Simulation summary

Q: What does r2SCAN+rVV10 give for Sn7RhAg16Te8S16 [P1]?
A: The unit cell volume (Z = 1) is 1241 Å³.

Q: What does MS2 give for Sn6CuAu5 [P-3m1]?
A: The unit cell volume (12 atoms) is 257.2 Å³ and the volume per atom is 21.43 Å³.

Q: What does PET-OMat-S (machine-learned potential) give for La2Ba2O5 [P2_1/c]?
A: The unit cell volume (18 atoms) is 336.4 Å³.

Q: What does HSE06 give for Nb [Cccm]?
A: The unit cell volume (12 atoms) is 220.0 Å³ and the volume per atom is 18.34 Å³.

Q: What does r2SCAN give for AlAgCs2C6 [Amm2]?
A: The unit cell volume is 455.6 Å³ and the number of formula units Z is 2.

Task: estimate the r2SCAN result for Al2Pt4ZrHf [P-6m2].
Answer: unit cell volume 136.3 Å³ and number of formula units Z 1

Task: estimate the r2SCAN result for Ni4Co2Ge3 [P6_3/mcm].
Answer: unit cell volume (18 atoms) 208.4 Å³

Task: estimate the PET-OMat-S (machine-learned potential) result for GeSi2N4 [Pm].
Answer: unit cell volume (14 atoms) 157.8 Å³